DFT results

Within r²SCAN, intermetallic Y₂CuGa [P4/mmm] is found to have a mean interband ε2 from 800 to 2500 nm of 15.